The (012) surface of Y3Cu11 (Immm) was studied in r2SCAN meta-GGA, where its work function equals 3.71 eV.
Within Boltzmann equation in r2SCAN+rVV10, with Be's mass set to 200.6, Cu2BeGeTe4 (I-4) (temperature: 300, mass of: Be, mass: 200.6) is found to have a share of the lattice thermal conductivity that is tunnelling between modes at 300 K by the Boltzmann equation in r2SCAN, with one element's mass changed of 0.74 %, a share of the heat-carrying phonons' scattering that is by four-phonon collisions at 300 K by the Boltzmann equation in r2SCAN, with one element's mass changed of 9.8 %, a free path beyond which half of the heat is carried at 300 K by the Boltzmann equation in r2SCAN, with one element's mass changed of 161.0 nm, a lattice thermal conductivity along a at 300 K by the Boltzmann equation in r2SCAN, with one element's mass changed of 8.65 W/(m K), a lattice thermal conductivity along b at 300 K by the Boltzmann equation in r2SCAN, with one element's mass changed of 8.65 W/(m K) and a lattice thermal conductivity along c at 300 K by the Boltzmann equation in r2SCAN, with one element's mass changed of 7.92 W/(m K).
Au₄HfLi (#12) was studied in r2SCAN meta-GGA, where its volume equals 17.4 Å³/atom.
Within HSE06 + spin-orbit coupling, electron transport in MoV₂O₈ (#35) is found to have a highest power factor over relaxation time (with a coefficient of at least 100 microvolt per K, 300 K) of 8.3 ×10¹⁰ W/(m K² s).